Computed values

| Formula | Symmetry | Method | Result |
|---|---|---|---|
| Mn6Mo2P3 | #59 | r2SCAN | formation energy relative to the convex hull 33 meV per atom; cohesive energy E_c 4.13 eV/atom; D(E_F) 0.58 per eV per atom; band-structure Sommerfeld coefficient γ_band 15.0 mJ/(mol K²); theoretical density 7.27 g/cc |
| Ga4IrNi2Sr | #166 | r2SCAN | formation energy relative to the convex hull 101 meV per atom; cohesive energy E_c 4.13 eV/atom; D(E_F) 0.44 per eV per atom; band-structure Sommerfeld coefficient γ_band 8.40 mJ/(mol K²); theoretical density 8.14 g/cc; formation enthalpy with spin-orbit coupling -0.428 eV/atom |
| Zn3CoZr4 | #123 | r2SCAN | formation energy relative to the convex hull 12 meV per atom; cohesive energy E_c 4.30 eV/atom; D(E_F) 0.50 per eV per atom; band-structure Sommerfeld coefficient γ_band 9.36 mJ/(mol K²); theoretical density 7.18 g/cc |
| CrBi2O6 | #41 | r2SCAN | constant-volume heat capacity at 50 K 53.1 J/(mol K); constant-volume heat capacity at 100 K 96.3 J/(mol K); constant-volume heat capacity at 200 K 150.3 J/(mol K); constant-volume heat capacity at 298 K 177.3 J/(mol K); constant-volume heat capacity at 600 K 207.9 J/(mol K); constant-volume heat capacity at 1000 K 217.8 J/(mol K) |
| GaPt4La2Si3 | #115 | r2SCAN | formation energy relative to the convex hull 2 meV per atom; cohesive energy E_c 5.91 eV/atom; D(E_F) 0.48 per eV per atom; band-structure Sommerfeld coefficient γ_band 11.2 mJ/(mol K²); theoretical density 10.84 g/cc; formation enthalpy with spin-orbit coupling -1.155 eV/atom |
| AlNb | #227 | PBEsol+DMFT | Sommerfeld parameter γ 3.466 mJ/(mol K²) |
| Y8Pt3Te4Se | R-3m | r2SCAN+rVV10 | formation energy relative to the convex hull 52 meV per atom; cohesive energy E_c 5.64 eV/atom; D(E_F) 0.68 per eV per atom; band-structure Sommerfeld coefficient γ_band 25.8 mJ/(mol K²); theoretical density 7.29 g/cc; formation enthalpy with spin-orbit coupling -1.518 eV/atom |
| V2MoMn | Fm-3m | r2SCAN | formation energy relative to the convex hull 27 meV per atom; cohesive energy E_c 4.70 eV/atom; D(E_F) 0.48 per eV per atom; band-structure Sommerfeld coefficient γ_band 4.48 mJ/(mol K²); theoretical density 7.68 g/cc |
| Pd6Y2Sb3 | #189 | r2SCAN | formation energy relative to the convex hull 148 meV per atom; cohesive energy E_c 4.40 eV/atom; D(E_F) 0.41 per eV per atom; band-structure Sommerfeld coefficient γ_band 10.6 mJ/(mol K²); theoretical density 8.67 g/cc; formation enthalpy with spin-orbit coupling -0.714 eV/atom |
| AuAlS2 | P63/mmc | r2SCAN | vibrational entropy at 50 K 18.4 J/(mol K); vibrational entropy at 100 K 41.6 J/(mol K); vibrational entropy at 200 K 83.6 J/(mol K); vibrational entropy at 298 K 116.0 J/(mol K); vibrational entropy at 600 K 180.8 J/(mol K); vibrational entropy at 1000 K 230.8 J/(mol K) |
| ZrUS3 | #62 | r2SCAN | formation energy relative to the convex hull 59 meV per atom; cohesive energy E_c 5.85 eV/atom; D(E_F) 0.38 per eV per atom; band-structure Sommerfeld coefficient γ_band 4.45 mJ/(mol K²); theoretical density 6.94 g/cc; formation enthalpy with spin-orbit coupling -1.833 eV/atom |
| In4MgCa3 | #123 | r2SCAN | formation energy relative to the convex hull 52 meV per atom; cohesive energy E_c 2.67 eV/atom; D(E_F) 0.35 per eV per atom; band-structure Sommerfeld coefficient γ_band 6.72 mJ/(mol K²); theoretical density 4.69 g/cc |
| V2NbO6 | #1 | r2SCAN+U | vibrational entropy at 50 K 5.4 J/(mol K); vibrational entropy at 100 K 27.0 J/(mol K); vibrational entropy at 200 K 89.1 J/(mol K); vibrational entropy at 298 K 147.6 J/(mol K); vibrational entropy at 600 K 279.0 J/(mol K); vibrational entropy at 1000 K 387.0 J/(mol K) |
| Ti5Mn4Co | P4/mmm | PBEsol+DMFT | Sommerfeld parameter γ 34.39 mJ/(mol K²) |
| TaLaCa2O6 | #7 | r2SCAN | vibrational entropy at 50 K 17 J/(mol K); vibrational entropy at 100 K 60 J/(mol K); vibrational entropy at 200 K 148 J/(mol K); vibrational entropy at 298 K 222 J/(mol K); vibrational entropy at 600 K 376 J/(mol K); vibrational entropy at 1000 K 499 J/(mol K) |
| YCu4Ga | F-43m | r2SCAN | formation energy relative to the convex hull 42 meV per atom; cohesive energy E_c 4.04 eV/atom; D(E_F) 0.02 per eV per atom; band-structure Sommerfeld coefficient γ_band 0.30 mJ/(mol K²); theoretical density 7.83 g/cc |